Calculated properties

r²SCAN+rVV10 gives C15H12N6OPbS2 (P-1, triclinic) a mean Bader basin volume (Pb) of 23.0 Å³, a mean Bader basin volume (C) of 9.9 Å³, a mean Bader basin volume (O) of 15.2 Å³, a mean Bader basin volume (N) of 15.6 Å³, a mean Bader basin volume (H) of 5.7 Å³ and a mean Bader basin volume (S) of 32.4 Å³.
r²SCAN+U predicts that Na2MnGa2O6 (C2/m) has a mean Bader basin volume (Na) of 8.1 Å³, a mean Bader basin volume (Mn) of 6.7 Å³, a mean Bader basin volume (Ga) of 7.1 Å³ and a mean Bader basin volume (O) of 13.9 Å³.
DFT-r2SCAN gives rock-salt CaO (Fm-3m) a mean Bader basin volume (Ca) of 11.6 Å³ and a mean Bader basin volume (O) of 15.9 Å³.
DFT-r2SCAN gives Zn9CuRu2 (P4/mmm, tetragonal) a mean Bader basin volume (Ru) of 17.3 Å³, a mean Bader basin volume (Cu) of 13.2 Å³ and a mean Bader basin volume (Zn) of 12.5 Å³.
DFT-r2SCAN gives Cu2BaGe2 (P4/nmm, tetragonal) a mean Bader basin volume (Ba) of 24.5 Å³, a mean Bader basin volume (Cu) of 16.2 Å³ and a mean Bader basin volume (Ge) of 21.7 Å³.
r²SCAN+U predicts that BaMoAs2O8 (P-3, trigonal) has a mean Bader basin volume (Ba) of 25.0 Å³, a mean Bader basin volume (Mo) of 10.5 Å³, a mean Bader basin volume (As) of 7.8 Å³ and a mean Bader basin volume (O) of 15.4 Å³.
DFT-r2SCAN predicts that Ti3ZnCN (P-3m1) has a mean Bader basin volume (Ti) of 9.3 Å³, a mean Bader basin volume (Zn) of 21.3 Å³, a mean Bader basin volume (C) of 12.7 Å³ and a mean Bader basin volume (N) of 11.5 Å³.
DFT-r2SCAN predicts that Ru5Sc6Si (Cmmm, orthorhombic) has a mean Bader basin volume (Sc) of 10.1 Å³, a mean Bader basin volume (Ru) of 22.9 Å³ and a mean Bader basin volume (Si) of 22.5 Å³.